Calculated properties

[r2SCAN+U+rVV10] FeAs₂O₄ (space group P4₂/mbc): net magnetic moment = 0.00 μB/formula unit
[PBE+U] Fe₂Mg₄O₇ (space group Cmce): net magnetic moment = 0.00 μB/formula unit
[r2SCAN] PuMn₂Li₃S₆ (space group C2/m): net magnetic moment = 13.00 μB/formula unit
[r2SCAN] La2Ni5B4 (space group C2/m): net magnetic moment = 0.00 μB/formula unit
[r2SCAN] IrHg₂F₈ (space group C2/m): net magnetic moment = 1.00 μB/formula unit
[rVV10] VOBr2 (space group Immm) (remark: other calculations of this phase find no net moment): net magnetic moment = 1.0 μB/formula unit
[r2SCAN+rVV10] ScCoPdIn (space group P4/nmm) (remark: the magnetic order is undecided): net magnetic moment = 0.00 μB/formula unit
[PBE] LaZn2 (space group Imma): net magnetic moment = 0.00 μB/formula unit